formula & symmetry & method & remark & result \\
\hline
La8Hf15FeIr16 & P-4m2 & DFT-r2SCAN & - & largest atomic magnetic moment 3.19 μB; volume magnetization μ0M 0.00 T; magnitude of the spin polarization at the Fermi level 0.00 %; E(lowest non-FM order) − E(FM) -8 meV per magnetic atom \\
KCa7O16 & P1, No. 1 & r2SCAN0 & the magnetic order is undecided & largest atomic magnetic moment 0.32 μB; volume magnetization μ0M 0.04 T; E(lowest non-FM order) − E(FM) 0.0 meV per magnetic atom \\
CoBiBa2O5 & Pnma, No. 62 & r2SCAN+U & - & largest atomic magnetic moment 2.67 μB; volume magnetization μ0M 0.00 T; E(lowest non-FM order) − E(FM) -3 meV per magnetic atom \\
ReLiO3 & R3c, No. 161 & r2SCAN+rVV10 & - & largest atomic magnetic moment 0.58 μB; volume magnetization μ0M 0.00 T; magnitude of the spin polarization at the Fermi level 0.00 %; E(lowest non-FM order) − E(FM) -39 meV per magnetic atom \\
VPd3 & Pm-3m & DFT-r2SCAN & - & largest atomic magnetic moment 1.86 μB; volume magnetization μ0M 0.00 T; magnitude of the spin polarization at the Fermi level 0.00 %; E(lowest non-FM order) − E(FM) -82 meV per magnetic atom \\
AcTe3 & P21/m, No. 11 & r2SCAN+rVV10 & - & largest atomic magnetic moment 0.16 μB; volume magnetization μ0M 0.00 T; magnitude of the spin polarization at the Fermi level 0.00 %; E(lowest non-FM order) − E(FM) -8 meV per magnetic atom \\
MnCaSiO5 & C2/c, No. 15 & DFT-r2SCAN & - & largest atomic magnetic moment 2.34 μB; volume magnetization μ0M 0.00 T; E(lowest non-FM order) − E(FM) -48 meV per magnetic atom \\
Ba3Ru2O7 & I4/mmm & DFT-r2SCAN & the magnetic order is undecided & largest atomic magnetic moment 1.15 μB; volume magnetization μ0M 0.28 T; magnitude of the spin polarization at the Fermi level 76 %; E(lowest non-FM order) − E(FM) 0.0 meV per magnetic atom \\
FeGa2N3 & Cmc21 & DFT-r2SCAN & - & largest atomic magnetic moment 3.49 μB; volume magnetization μ0M 0.00 T; E(lowest non-FM order) − E(FM) -245 meV per magnetic atom \\
gamma-Zn11Co2 & - & DFT-r2SCAN & - & largest atomic magnetic moment 0.86 μB; volume magnetization μ0M 0.10 T; magnitude of the spin polarization at the Fermi level 58 %; E(lowest non-FM order) − E(FM) 22 meV per magnetic atom \\
CaV2(AsO4)2F2 & C2 & r2SCAN+U & - & largest atomic magnetic moment 1.52 μB; volume magnetization μ0M 0.00 T; E(lowest non-FM order) − E(FM) -4 meV per magnetic atom \\
Nb2ZnTe4 & F-43m, No. 216 & r2SCAN+rVV10 & the magnetic order is undecided & largest atomic magnetic moment 0.73 μB; volume magnetization μ0M 0.12 T; magnitude of the spin polarization at the Fermi level 100 %; E(lowest non-FM order) − E(FM) 3.3 meV per magnetic atom \\